Computed values

According to PBE+U, NaBaCrF6 [P-31c] has a cell volume of 303.1 Å³, a number of atoms in the cell of 18 and a volume per atom of 16.84 Å³.

According to r2SCAN, Ta2V3C4 [C2/m] has a cell volume of 191.5 Å³ and a number of formula units Z of 2.